Simulation summary

We ran r2SCAN with HSE06 band edges on the point defect V_B in CsBaB3O6 (P321, no. 150) (site 6g at 0.2 0.58 0.71) and found that its (0/+) charge transition level above the VBM is 1.97 eV, its (0/+) charge transition level below the CBM is 3.70 eV, its (−/0) charge transition level above the VBM is 2.58 eV, its (−/0) charge transition level below the CBM is 3.08 eV, its (2−/−) charge transition level above the VBM is 3.42 eV and its (2−/−) charge transition level below the CBM is 2.25 eV.
When Fe3Rh5Si2 (R-3m, no. 166) (double counting: fixed, bands: r2scan, kelvin: 600) is calculated with r2SCAN+DMFT at 600 K with a fixed double counting, paramagnetic, the DMFT-calculated electronic gap of the paramagnet is 0.0 eV, the largest long-lived local moment along one axis in paramagnetic DMFT is 2.81 Bohr magnetons and the largest unscreened (instantaneous) local moment along one axis within DMFT is 2.96 Bohr magnetons.
We ran r2SCAN+rVV10 on C15H20BrNO3 (P21, no. 4) and found that its average electron effective mass is 9.10 m0.
When the (110) surface of RuFe2Al3 (P4/mmm) (8.2 Å film) is calculated with DFT (PBEsol), the near-Fermi-level density of states (DOS, window half-width ≈ 0.2 eV) is 0.861 states/eV per atom, the spin polarization near E_F is -49.00 % and the largest atomic spin magnetic moment is 2.087 Bohr magnetons.
When Hf4PbC3 (0001) (P63/mmc, no. 194) is calculated with r2SCAN+rVV10, the γ_surf is 1.77 J/m^2.
When Mn2Pd3Au6 (C2/m, no. 12) is calculated with DFT (PBEsol), the near-Fermi-level density of states (DOS, window half-width ≈ 0.4 eV) is 0.397 states/eV per atom, the spin polarization near E_F is -22.98 % and the largest atomic spin magnetic moment is 3.821 Bohr magnetons.
We ran DFT (r2SCAN) on In5SbAlN7 (R3m) and found that its near-Fermi-level density of states (DOS, window half-width ≈ 0.4 eV) is 0.045 states/eV per atom.
We ran DFT (r2SCAN) on Zn4Se3S (P-43m) (remark: signs depend on the cell's orientation) and found that its linear electrooptic coefficient r41 (ionic term) is 0.29 pm/V.
When Re substituting for Si (next to 6 Co and 3 Ti) in TiCoSi (P31m) (1 in 9) is calculated with DFT (PBEsol), the substitution energy is 2.99 eV.
When AgIn2Te3I (P1) is calculated with the RPA on the volume (on r2SCAN's orbitals), the RPA atomic volume is 35.37 Å³ per atom.
We ran DFT (r2SCAN) on C15 ZrV2 (Fd-3m, no. 227) and found that its Zr 4d projected DOS at the Fermi level (states/eV per Zr atom) is 1.19 and its V 3d projected DOS at the Fermi level (states/eV per V atom) is 1.17.
When InGaSTe (Pm, no. 6) is calculated with DFT (LDA), the volume is 25.3 Å³ per atom.
We ran r2SCAN+rVV10 on Cs2NbSeS2 (C2/m, no. 12) and found that its shortest Nb–S bond length is 2.28 Å, its shortest Nb–Se bond length is 2.41 Å and its shortest Cs–S bond length is 3.46 Å.
We ran r2SCAN+U+rVV10 on Rb2La2Ti3O10 (I4/mmm, no. 139) and found that its volume is 13.5 Å³ per atom.
We ran r2SCAN+rVV10 on K2Cu2ThTe4 (C2/m, no. 12) and found that its calculated smallest valence-to-conduction band separation at the same k-point is 0.57 eV and its calculated fundamental gap including spin–orbit effects is 0.52 eV.
When Mg2Sn2As3P (001) (C2, no. 5) (outermost layer half a plane of As, subsurface Mg, from the bulk band edges) is calculated with hybrid DFT (HSE06), the surface ionization potential (IP) is 4.97 eV.